Simulation summary

Boltzmann transport at a constant relaxation time (r²SCAN's bands fitted to HSE06's, with spin-orbit coupling) gives BaIn2Sb4 (Pnma) (temperature: 600, bands: hse06) a S (undoped, T = 600 K) of -205 uV/K.